DFT results

Crystal & Space group & Method & Remark & Result & lab value \\
\hline
Ca12Al14O33 & I-4 & PBE & - & highest zone-center phonon frequency with LO-TO splitting 893 cm^-1 & - \\
Cs₂AgBiBr₆ (CABB) & Fm-3m & revPBE & - & highest zone-center phonon frequency with LO-TO splitting 150 cm^-1 & - \\
orthorhombic potassium thioantimonate & - & PBEsol & - & highest zone-center phonon frequency with LO-TO splitting 378 cm^-1 & - \\
hexagonal magnesium diboride & - & revTPSS & the same as without the splitting, since it is a metal in revTPSS & highest zone-center phonon frequency with LO-TO splitting 687 cm^-1 & - \\
TlCl (thallous chloride) & Pm-3m & r2SCAN & - & highest zone-center phonon frequency with LO-TO splitting 161 cm^-1; longitudinal-optical (LO) phonon frequency at the Brillouin zone center 161 cm^-1 & zone-centre LO phonon 159 cm⁻¹ \\
K3YF6 & P21/c & r2SCAN & - & highest zone-center phonon frequency with LO-TO splitting 472 cm^-1 & - \\